{"compound": "ordered Mg0.8Zn0.2O", "space_group": "R-3m", "system": "-0.8% isotropic strain within the (0001) plane", "method": "PBEsol", "lowest zone-center optical phonon frequency (negative if imaginary) [1/cm]": 113.6, "average lattice thermal conductivity at 300 K [W/m·K]": 14.92, "lattice thermal conductivity perpendicular to the c axis at 300 K [W/m·K]": 18.38, "c-axis lattice thermal conductivity at 300 K [W/m·K]": 8.011, "isotopically pure lattice thermal conductivity κ_pure at 300 K, averaged over x, y and z [W/m·K]": 15.77}
{"compound": "Rh4NiAu", "space_group": "P4/mmm", "method": "MACE-MPA-0 (machine-learned potential)", "lowest zone-center optical phonon frequency (negative if imaginary) [1/cm]": 67.63}
{"compound": "IrRhIn2", "space_group": "Fm-3m", "method": "PET-MAD-S 1.6 (machine-learned potential)", "lowest zone-center optical phonon frequency (negative if imaginary) [1/cm]": 120.4}
{"compound": "Ti3Te2Se", "space_group": "R32", "method": "optB88-vdW", "lowest zone-center optical phonon frequency (negative if imaginary) [1/cm]": 119.6}
{"compound": "wolframite-type TaScO4", "space_group": "P2/c", "system": "+1.5% biaxial strain parallel to (010), zero out-of-plane strain", "method": "HSE06", "lowest zone-center optical phonon frequency (negative if imaginary) [1/cm]": 112.0}
{"compound": "ordered W0.5Mo0.5Pd2", "space_group": "P4/mmm", "method": "PET-OMAD-S (machine-learned potential)", "lowest zone-center optical phonon frequency (negative if imaginary) [1/cm]": 65.57}
{"compound": "ordered NaAuSe1.5S0.5", "space_group": "Amm2", "method": "PBEsol", "lowest zone-center optical phonon frequency (negative if imaginary) [1/cm]": -26.84}
{"compound": "Y3Au2Ag", "space_group": "P4/mmm", "method": "PET-MAD-S 1.6 (machine-learned potential)", "lowest zone-center optical phonon frequency (negative if imaginary) [1/cm]": 45.51}
{"compound": "CoWZrSi2", "space_group": "I-4m2", "system": "-1.5% isotropic strain within the (110) plane", "method": "HSE06", "lowest zone-center optical phonon frequency (negative if imaginary) [1/cm]": 125.6}
{"compound": "Zn6ZrMg2", "space_group": "P6/mmm", "method": "PBEsol", "lowest zone-center optical phonon frequency (negative if imaginary) [1/cm]": 78.64, "basal-plane ρe-ph at 300 K [μΩ·cm]": 28.32, "ρph(300 K) along c [μΩ·cm]": 17.89, "electron-phonon coupling constant λ": 0.703, "electron mean free path λ (300 K) [nm]": 4.698}
{"compound": "Y2SSe2", "space_group": "R-3m", "method": "r²SCAN+D3(BJ)", "lowest zone-center optical phonon frequency (negative if imaginary) [1/cm]": 57.00}
{"compound": "CsKAgSb", "space_group": "P21/m", "method": "r2SCAN", "lowest zone-center optical phonon frequency (negative if imaginary) [1/cm]": 41.12}
{"compound": "orthorhombic Sb2Se3", "system": "-1% isotropic strain within the (010) plane", "method": "r²SCAN+D3(BJ)", "lowest zone-center optical phonon frequency (negative if imaginary) [1/cm]": 18.43}
{"compound": "Y3Si2", "space_group": "R-3m", "method": "rVV10", "lowest zone-center optical phonon frequency (negative if imaginary) [1/cm]": 73.13}
{"compound": "F", "space_group": "Cmce", "method": "MACE-MPA-0+D3(BJ) (machine-learned potential)", "remark": "doubtful: it relaxed to a cell whose proportions differ from the given one's by over 8%", "lowest zone-center optical phonon frequency (negative if imaginary) [1/cm]": 24.38}
{"compound": "L12 Ti3Au", "method": "r2SCAN", "lowest zone-center optical phonon frequency (negative if imaginary) [1/cm]": 145.3}
{"compound": "FeCa4O5", "space_group": "I4/m", "method": "PBEsol", "lowest zone-center optical phonon frequency (negative if imaginary) [1/cm]": -69.51}
{"compound": "ordered Cs1.5Rb0.5S", "space_group": "P-4m2", "system": "0.5 GPa", "method": "HSE06", "lowest zone-center optical phonon frequency (negative if imaginary) [1/cm]": 37.72}
{"compound": "ordered RuGe0.25Si0.75", "space_group": "R3", "system": "2 GPa", "method": "PBEsol", "lowest zone-center optical phonon frequency (negative if imaginary) [1/cm]": 151.4, "average lattice thermal conductivity at 300 K [W/m·K]": 11.78, "lattice thermal conductivity perpendicular to the c axis at 300 K [W/m·K]": 11.42, "c-axis lattice thermal conductivity at 300 K [W/m·K]": 12.51, "isotopically pure lattice thermal conductivity κ_pure at 300 K, averaged over x, y and z [W/m·K]": 12.15}
{"compound": "r-BN", "space_group": "R3m", "system": "-2% uniaxial strain along [11-20]", "method": "rev-vdW-DF2", "lowest zone-center optical phonon frequency (negative if imaginary) [1/cm]": 736.7}
{"compound": "Hf2ZrPd3Zn6", "space_group": "Imm2", "method": "PBEsol", "lowest zone-center optical phonon frequency (negative if imaginary) [1/cm]": 20.90}
{"compound": "Au2Nb3", "space_group": "I4/mmm", "system": "uniaxially strained by +1.5% along [100]", "method": "r2SCAN", "lowest zone-center optical phonon frequency (negative if imaginary) [1/cm]": 88.95}
{"compound": "Mn3N", "space_group": "P-6m2", "method": "PBEsol", "lowest zone-center optical phonon frequency (negative if imaginary) [1/cm]": 195.3}
{"compound": "Ga2B6N5P3", "space_group": "P3m1", "method": "PET-OMat-S (machine-learned potential)", "lowest zone-center optical phonon frequency (negative if imaginary) [1/cm]": 55.95}
{"compound": "HgO", "space_group": "P3_221", "system": "uniaxially strained by +1.6% along [0001]", "method": "LDA", "lowest zone-center optical phonon frequency (negative if imaginary) [1/cm]": 34.77}
{"compound": "Al2In4AsSb5", "space_group": "P3m1", "method": "PET-OMat-S (machine-learned potential)", "lowest zone-center optical phonon frequency (negative if imaginary) [1/cm]": 23.58}
{"compound": "Rb2KTlCl4", "space_group": "P2/m", "method": "PBEsol", "lowest zone-center optical phonon frequency (negative if imaginary) [1/cm]": 36.48, "direction-averaged optical dielectric constant": 2.808, "static refractive index n(0) averaged over directions": 1.676}
{"compound": "LiCu3TiTe4", "space_group": "P-43m", "system": "+4.5% biaxial strain in the (111) plane, other dimensions held", "method": "r2SCAN", "lowest zone-center optical phonon frequency (negative if imaginary) [1/cm]": 61.81, "direction-averaged optical dielectric constant": 7.818, "static refractive index n(0) averaged over directions": 2.796}
{"compound": "MnScAsO", "space_group": "P4/nmm", "system": "+0.5% isotropic strain within the (001) plane", "method": "r2SCAN", "lowest zone-center optical phonon frequency (negative if imaginary) [1/cm]": 39.25}
{"compound": "ordered BaS0.25Se0.75", "space_group": "Pmmm", "method": "PBEsol", "lowest zone-center optical phonon frequency (negative if imaginary) [1/cm]": 54.00, "direction-averaged optical dielectric constant": 5.373, "average lattice thermal conductivity at 300 K [W/m·K]": 4.533, "isotopically pure lattice thermal conductivity κ_pure at 300 K, averaged over x, y and z [W/m·K]": 4.576, "static refractive index n(0) averaged over directions": 2.318}
{"compound": "Hg2U", "space_group": "P6/mmm", "method": "HSE06", "remark": "doubtful", "lowest zone-center optical phonon frequency (negative if imaginary) [1/cm]": 50.85}
{"compound": "tungstenite (WS2)", "space_group": "P6_3/mmc", "system": "[0001]–[1-100] shear strain: +4.5%", "method": "PET-MAD-S 1.6+D3(BJ) (machine-learned potential)", "lowest zone-center optical phonon frequency (negative if imaginary) [1/cm]": 15.73}